Calculated properties

Formula & Space group & Case & Method & Remark & Result \\
\hline
Sc3SiN2(10-10) slab & P63/mmc & - & PBEsol & - & surface energy 1.46 J/m² \\
YMn2Al9 & P6/mmm & - & r2SCAN & - & calculated band gap 0.00 eV \\
Ta10NiPt & C2/m & - & SG4 & doubtful: the cell and its end members may not have kept one structure & energy of mixing from Ta5Pt and Ta5Ni in the Cmmm structure -1.026 meV/atom \\
CuLaSi & Immm & - & r2SCAN & - & states at the Fermi level 0.32 per eV per atom \\
Ge_Si at the NiSi(001)/Si(001) interface & - & 1.12×10¹⁴ cm⁻² & HSE06 & an idealized interface; the same calculation in r2SCAN failed its lab check & shift of the electron barrier (doped less clean) -0.01 eV \\
MgRh2ZnGa2 & P-3m1 & - & r2SCAN & - & nearest neighbours (Rh–Ga) 2.54 Å; nearest neighbours (Mg–Zn) 2.67 Å \\
Bi2MgBa2 & Cmc21 & - & r²SCAN+SOC & The undoped crystal's own electrons and holes change the coefficient by 10 μV/K or more up to 10¹⁸ per cm³ at 600 K and up to 10¹⁹ at 900 K, and the second set's often at heavier doping and lower temperature too. Those values hang on the gap, and on giving electrons and holes the same relaxation time. r2SCAN usually makes a gap too narrow. HSE06 gives these bands a gap of 0.47 eV & undoped carriers of each sign (300 K) 6e+14 per cm³; undoped carriers of each sign (600 K) 2.5e+17 per cm³; undoped carriers of each sign (900 K) 2.7e+18 per cm³ \\
C8H6Cl2O2 & P-1 & - & r²SCAN+rVV10 & - & formation energy -0.27 eV per atom \\
In2Au7Sr2 & C2/m & - & r2SCAN & - & states at Fermi level with spin-orbit coupling 0.33 per eV per atom \\
NbV4W3 & Pmmm & - & r2SCAN & - & reflectance (450 nm) 55 %; reflectance (550 nm) 57 %; reflectance (633 nm) 56 %; reflectance (650 nm) 55 % \\
KAgF3 & Pnma & - & PBEsol+U & - & highest polar longitudinal frequency 473 cm-1 \\
MgAg2K2Cl6 & R-3m & - & r²SCAN+rVV10 shifted to the HSE06 gap & - & refractive index at long wavelengths 1.70; electronic permittivity 2.90; refractive index at 589 nm 1.73; birefringence at long wavelengths 0.057; birefringence at 589 nm 0.066; Abbe number 32 \\
Ni5Ag & P4/mmm & on the lattice of Ni5Cu & HSE06 & without LO-TO splitting & highest zone-center phonon 325 cm⁻¹ \\
Lu2OSeF2 & R-3m & - & SevenNet-l3i5 (machine-learned potential) & - & volume 14.8 Å³ per atom \\
V3Te4 & C2/m & - & r²SCAN+rVV10 & the magnetic order is undecided & largest atomic moment 2.15 μB; magnetisation 0.00 T; size of the spin polarisation at Fermi level 0.00 %; lead of parallel spins over the best other order -3 meV per magnetic atom \\
tetragonal Nb3B2 (100) on a monoclinic La2SiO5 (010) substrate & - & - & r²SCAN+rVV10 with HSE06 band edges & this method failed a lab check: a barrier's change between two metals on one substrate & electron barrier 1.73 eV; hole barrier 4.51 eV \\
Co2ZrBSi & I4mm & - & LDA & - & density of states within about 0.2 eV of the Fermi level 0.519 states/eV per atom \\
double perovskite WNiHoNaO6 & - & at T = 300 K & r²SCAN+U & - & frequency below which heat is carried (50%) 49 cm-1; frequency below which heat is carried (90%) 127 cm-1 \\
Ni2Fe3N & P4132 & - & r2SCAN & - & states at the Fermi level 0.82 per eV per atom \\
FeAs2O6 & C2/m & - & r²SCAN+U & - & electron density of states mass 0.36 m_e; effective density of conduction states at 300 K 5.5e+18 per cm³; distance to the next conduction band of its spin 1.25 eV; hole mass 12 m_e; hole density of states mass 10 m_e; effective density of valence states at 300 K 8.5e+20 per cm³ \\
Ga2Ir2La & P4/nmm & - & r2SCAN & - & unscreened plasma energy of free electrons 3.85 eV; least unscreened plasma energy over polarisations 3.03 eV; lowest plasmon 13.72 eV; sunlight absorbed by an opaque piece 43 %; daylight through a 10 nm film 21 %; width of hyperbolic range 0.00 eV \\
KFeNp2S4 & Cmcm & - & r2SCAN & - & electron effective mass 0.55 electron masses \\
GaZnON & Pca21 & carbon substitutional on oxygen (C_O) & r²SCAN with HSE06 band edges & - & emission width at 300 K (electron capture at charge +1) 0.41 eV \\
K2CP2 & C2/m & - & optB86b-vdW & - & volume 28.2 Å³ per atom \\